crystal  symmetry  functional  result
monoclinic CsV2SbO8  P2_1/c  DFT (r2SCAN)  electrons' least distance to the next band, among the states near their edge 0.00 eV; holes' least distance to the next band, among the states near their edge 0.00 eV; distance from the electrons' edge to the other spin's 0.00 eV; distance from the holes' edge to the other spin's 0.00 eV
alpha-ZrNCl  Pmmn  DFT (r2SCAN)  electrons' least distance to the next band, among the states near their edge 1.06 eV; holes' least distance to the next band, among the states near their edge 0.95 eV; mean hole mass within the layers in r2SCAN 0.49 mₑ